* CdMg2Se6Zn3 (#156): MACE-MPA-0 (machine-learned potential) unit cell volume (Z = 1) 311.2 Å³
* Mg3Rh2Sc3 (#189): LDA unit cell volume (8 atoms) 150.1 Å³
* rock-salt MgSe (Fm-3m): r²SCAN unit cell volume (Z = 4) 163.1 Å³, volume per atom 20.39 Å³
* CdMnSeTe (R3m): LDA (remark: not the ground state) unit cell volume (hexagonal axes, Z = 3) 338.8 Å³
* Al2NiRu (#123): PBE unit cell volume 51.60 Å³, number of atoms in the cell 4
* AcRu2As2 (I4/mmm): r2SCAN+rVV10 unit cell volume (Z = 2) 199.2 Å³, volume per atom 19.92 Å³
* BaSi2 (#194): PBEsol unit cell volume (6 atoms) 146.0 Å³, volume per atom 24.34 Å³
* Ca2F6Pb (#164): PET-MAD-S 1.6 (machine-learned potential) unit cell volume (Z = 1) 133.3 Å³
* AlCCuFe2 (#123): PBEsol unit cell volume (Z = 1) 52.56 Å³, volume per atom 10.51 Å³
* La3MgN (#221): r²SCAN unit cell volume 139.1 Å³, number of formula units Z 1
* PbSb2Te4 (#166): r2SCAN+rVV10 unit cell volume (hexagonal axes) 700.6 Å³, number of formula units Z 3, volume per atom 33.36 Å³
* LaBiO2 (R-3m): r2SCAN+rVV10 unit cell volume (hexagonal axes) 251.2 Å³, number of atoms in the cell 12